Computed values

crystalline Ni3Al on amorphous HfO2 by r2SCAN (remark: a learned potential made the glass) → Φm of the separated electrode 4.734 eV, unrelaxed Wad 1.651 J/m2
Hf2GaN in R3m, at 7.5 GPa by r2SCAN → e-ph resistivity at 300 K (I ∥ ab) 17.61 uOhm cm, phonon-limited electrical resistivity ρc at 300 K 33.62 uOhm cm, EPC constant λ 0.361, mean free path of electrons at 300 K 7.835 nm
ThMn12-type YFe12 by r2SCAN → electric field gradient Vzz at Y 1.61 ×10²¹ V/m², EFG asymmetry parameter η at the Y site 0.00
triclinic K2MgCr2O8·2H2O in P-1 by r2SCAN → C44 16.4 GPa, C55 14.7 GPa, C66 22.5 GPa, C14 6.1 GPa, C15 1.1 GPa, C16 -7.8 GPa